First-principles data

compound  space group  method  result
ScPd₆Al  P4/mmm, tetragonal  r2SCAN  ħω_p (intraband, unscreened) 4.24 eV; solar absorptivity of the opaque material 41 %; daylight transmittance of a 10 nm film 14 %; spectral width of the hyperbolic regime 0.00 eV; interband ε2 averaged over 800–2500 nm 32
Nb₂NiIr  P4/mmm, tetragonal  r2SCAN  ħω_p (intraband, unscreened) 6.58 eV; minimum unscreened ħω_p over polarizations 6.52 eV; lowest plasmon energy 13.74 eV; localised surface plasmon Q factor (−ε1/ε2) for 633 nm light 0.12; solar absorptivity of the opaque material 34 %; daylight transmittance of a 10 nm film 13 %
YHfCu4  P4/mmm  r2SCAN  ħω_p (intraband, unscreened) 3.72 eV; minimum unscreened ħω_p over polarizations 2.23 eV; lowest plasmon energy 12.33 eV; solar absorptivity of the opaque material 48 %; daylight transmittance of a 10 nm film 25 %; spectral width of the hyperbolic regime 0.00 eV
Pd₃PtB  Imma, orthorhombic  r2SCAN  ħω_p (intraband, unscreened) 5.11 eV; minimum unscreened ħω_p over polarizations 4.97 eV; lowest plasmon energy 23.26 eV; localised surface plasmon Q factor (−ε1/ε2) for 633 nm light 0.50; solar absorptivity of the opaque material 35 %; daylight transmittance of a 10 nm film 28 %
LuFe₆Ge₆  P6/mmm, hexagonal  r2SCAN  ħω_p (intraband, unscreened) 2.33 eV; minimum unscreened ħω_p over polarizations 2.23 eV; lowest plasmon energy 18.73 eV; solar absorptivity of the opaque material 46 %; daylight transmittance of a 10 nm film 22 %; spectral width of the hyperbolic regime 0.00 eV
Ti₄TaRh₅  P4/mmm, tetragonal  r2SCAN  ħω_p (intraband, unscreened) 4.14 eV; minimum unscreened ħω_p over polarizations 3.21 eV; lowest plasmon energy 10.10 eV; solar absorptivity of the opaque material 40 %; daylight transmittance of a 10 nm film 21 %; spectral width of the hyperbolic regime 0.00 eV
Ni₂AuAl  P4/mmm, tetragonal  r2SCAN  ħω_p (intraband, unscreened) 2.81 eV; minimum unscreened ħω_p over polarizations 2.59 eV; lowest plasmon energy 15.33 eV; localised surface plasmon Q factor (−ε1/ε2) for 633 nm light 0.40; solar absorptivity of the opaque material 37 %; daylight transmittance of a 10 nm film 23 %
RhIrGaAl  P4mm, tetragonal  r2SCAN  ħω_p (intraband, unscreened) 4.60 eV; minimum unscreened ħω_p over polarizations 4.28 eV; lowest plasmon energy 20.21 eV; solar absorptivity of the opaque material 49 %; daylight transmittance of a 10 nm film 31 %; spectral width of the hyperbolic regime 0.00 eV
Y4P3S  I4/mmm  r2SCAN  ħω_p (intraband, unscreened) 3.91 eV; minimum unscreened ħω_p over polarizations 3.73 eV; lowest plasmon energy 1.27 eV; photon-energy span of the clear window above the plasmon 0.31 eV; solar absorptivity of the opaque material 62 %; daylight transmittance of a 10 nm film 53 %
KEuS₂  R-3m, rhombohedral  r2SCAN+rVV10  ħω_p (intraband, unscreened) 1.27 eV; minimum unscreened ħω_p over polarizations 0.38 eV; lowest plasmon energy 12.38 eV; solar absorptivity of the opaque material 84 %; daylight transmittance of a 10 nm film 86 %; spectral width of the hyperbolic regime 0.16 eV
MnCo3Ga4  P4/mmm  r2SCAN  ħω_p (intraband, unscreened) 4.11 eV; minimum unscreened ħω_p over polarizations 3.03 eV; lowest plasmon energy 18.77 eV; solar absorptivity of the opaque material 48 %; daylight transmittance of a 10 nm film 28 %; spectral width of the hyperbolic regime 0.00 eV
ScMnRu  Imma, orthorhombic  r2SCAN  ħω_p (intraband, unscreened) 3.74 eV; minimum unscreened ħω_p over polarizations 3.06 eV; lowest plasmon energy 9.18 eV; localised surface plasmon Q factor (−ε1/ε2) for 633 nm light 0.04; solar absorptivity of the opaque material 39 %; daylight transmittance of a 10 nm film 19 %
FeCo₇  Fmmm, orthorhombic  r2SCAN  ħω_p (intraband, unscreened) 7.00 eV; minimum unscreened ħω_p over polarizations 6.85 eV; lowest plasmon energy 12.07 eV; localised surface plasmon Q factor (−ε1/ε2) for 633 nm light 0.42; solar absorptivity of the opaque material 31 %; daylight transmittance of a 10 nm film 22 %
Sc₆CoSn₂  P-62m, hexagonal  r2SCAN  ħω_p (intraband, unscreened) 2.85 eV; minimum unscreened ħω_p over polarizations 1.63 eV; lowest plasmon energy 14.24 eV; solar absorptivity of the opaque material 49 %; daylight transmittance of a 10 nm film 31 %; spectral width of the hyperbolic regime 0.00 eV
ScNi₆Sn₆  P6/mmm, hexagonal  r2SCAN  ħω_p (intraband, unscreened) 3.11 eV; minimum unscreened ħω_p over polarizations 2.76 eV; lowest plasmon energy 15.74 eV; solar absorptivity of the opaque material 46 %; daylight transmittance of a 10 nm film 22 %; spectral width of the hyperbolic regime 0.00 eV
Ba2GaBi4  I4/mmm  r2SCAN+rVV10  ħω_p (intraband, unscreened) 5.69 eV; minimum unscreened ħω_p over polarizations 2.10 eV; lowest plasmon energy 10.38 eV; localised surface plasmon Q factor (−ε1/ε2) for 633 nm light 0.98; solar absorptivity of the opaque material 30 %
Ta₂RhGa₃  P6₃/mmc, hexagonal  r2SCAN  ħω_p (intraband, unscreened) 3.22 eV; minimum unscreened ħω_p over polarizations 2.89 eV; lowest plasmon energy 19.20 eV; solar absorptivity of the opaque material 45 %; daylight transmittance of a 10 nm film 26 %; spectral width of the hyperbolic regime 0.00 eV
La₂Ni₂Ga  P4/mbm, tetragonal  r2SCAN  ħω_p (intraband, unscreened) 3.73 eV; minimum unscreened ħω_p over polarizations 3.45 eV; lowest plasmon energy 12.28 eV; localised surface plasmon Q factor (−ε1/ε2) for 633 nm light 0.07; solar absorptivity of the opaque material 38 %; daylight transmittance of a 10 nm film 21 %
FeRh₄Zn₂In  P4/mmm, tetragonal  r2SCAN  ħω_p (intraband, unscreened) 4.78 eV; minimum unscreened ħω_p over polarizations 4.64 eV; lowest plasmon energy 13.31 eV; solar absorptivity of the opaque material 42 %; daylight transmittance of a 10 nm film 19 %; spectral width of the hyperbolic regime 0.00 eV
MgMnRhCu  I-4m2  r2SCAN  ħω_p (intraband, unscreened) 3.48 eV; minimum unscreened ħω_p over polarizations 3.29 eV; lowest plasmon energy 11.95 eV; localised surface plasmon Q factor (−ε1/ε2) for 633 nm light 0.31; solar absorptivity of the opaque material 37 %; daylight transmittance of a 10 nm film 22 %
A15 niobium-tin  -  r2SCAN  ħω_p (intraband, unscreened) 3.61 eV; lowest plasmon energy 20.12 eV; solar absorptivity of the opaque material 40 %; daylight transmittance of a 10 nm film 19 %; interband ε2 averaged over 800–2500 nm 42
Ti₄NbAl₃  P4/mmm, tetragonal  r2SCAN  ħω_p (intraband, unscreened) 2.19 eV; minimum unscreened ħω_p over polarizations 1.66 eV; lowest plasmon energy 16.83 eV; solar absorptivity of the opaque material 41 %; daylight transmittance of a 10 nm film 18 %; spectral width of the hyperbolic regime 0.00 eV
CaBi  C2/m, monoclinic  r2SCAN+rVV10  ħω_p (intraband, unscreened) 2.58 eV; minimum unscreened ħω_p over polarizations 1.40 eV; lowest plasmon energy 11.11 eV; solar absorptivity of the opaque material 59 %; daylight transmittance of a 10 nm film 26 %; spectral width of the hyperbolic regime 0.16 eV
Hf₂NiCu₃  P4mm, tetragonal  r2SCAN  ħω_p (intraband, unscreened) 3.54 eV; minimum unscreened ħω_p over polarizations 2.14 eV; lowest plasmon energy 12.55 eV; solar absorptivity of the opaque material 50 %; daylight transmittance of a 10 nm film 22 %; spectral width of the hyperbolic regime 0.00 eV